r2SCAN meta-GGA gives LaRhIn [P31m] a lattice parameter along the a axis of 7.648 Å and a c of 4.130 Å.
HSE06 hybrid DFT predicts that Ba$_2$CrNbO$_6$ [R-3m] (temperature: 300) has a τ$_{4ph}$⁻¹/τ$_{tot}$⁻¹ for heat-carrying phonons at T = 300 K (HSE06, Boltzmann equation) of 12.5 % and a thermal-conductivity-weighted median phonon mean free path at 300 K from HSE06 BTE calculations of 20.1 nm.
r2SCAN+U predicts that Sr$_2$ScMoO$_6$ [P2$_1$/c] has a pressure coefficient of the band gap dE_g/dP of -4.7 meV/GPa, a theoretical band gap volume deformation potential of 0.75 eV, a normalized volume derivative of the magnetic moment, (V/M)(dM/dV) of 0.39 and a K of 160 GPa.
r2SCAN meta-GGA predicts that Na$_3$Pu$_2$TaN$_6$ [C2/m] has a crystal density of 8.34 g/cc.
r2SCAN meta-GGA predicts that polar orthorhombic ZrO$_2$ has a Zr-projected ⟨ω$_{ph}$⟩ of 226 cm^-1 and an O-projected ⟨ω$_{ph}$⟩ of 446 cm^-1.
HSE12s predicts that TaVPt$_6$ [Cmmm] (biaxial ε$_∥$ = +0.8%, (001) plane) has a total magnetic moment per atom of 0.23 μ_B/atom.
r2SCAN meta-GGA predicts that Ba$_2$Sr$_6$PtIn [Fm-3m] has an In-site μ$_{spin}$ magnitude (incl. SOC) of 0.34 μB and a total m$_s$ (with SOC) of 0.59 μB per formula unit.
r2SCAN+rVV10 with HSE06 band edges gives the point defect V$_{Zn}$ in La$_3$ZnGaSe$_7$ [P6$_3$] a number of singly occupied orbitals in the +2 charge state of 0.00, a number of singly occupied orbitals in the +1 charge state of 1, a number of singly occupied orbitals in the 0 charge state of 0.00, a number of singly occupied orbitals in the -1 charge state of 1 and a number of singly occupied orbitals in the -2 charge state of 0.00.